Calculations on ZrScN2 in P4/mmm, #123 with DFT (r2SCAN) yield a unit-cell volume (Z = 1) of 46.96 Å³.
With r2SCAN+U, we obtain for NiTiP2O8 in P2_1/m, #11 a unit-cell volume (24 atoms) of 274.1 Å³.
Calculations on CsCl-type ZnRh with DFT (r2SCAN) yield a unit-cell volume of 26.66 Å³ and a number of formula units Z of 1.
Calculations on SnNbTi2 in P4/mmm, #123 with r2SCAN+D3(BJ)-ATM yield a unit-cell volume (Z = 1) of 71.86 Å³.
With r2SCAN+rVV10, we obtain for WPtSe3 in R-3m, #166 a unit-cell volume (hexagonal axes) of 650.1 Å³, a number of atoms in the cell of 30 and a volume per atom of 21.67 Å³.
Calculations on Ta3In2Sr2O10 in I4/mmm, #139 with r2SCAN+rVV10 yield a unit-cell volume of 530.7 Å³ and a number of atoms in the cell of 34.
Calculations on NaYTe4O10 in P42/nbc with DFT (r2SCAN) yield a unit-cell volume of 1085 Å³, a number of atoms in the cell of 64 and a volume per atom of 16.95 Å³.
Calculations on lithium niobate-type ZnGeO3 with DFT (r2SCAN) yield a unit-cell volume (hexagonal axes, 30 atoms) of 284.4 Å³ and a volume per atom of 9.480 Å³.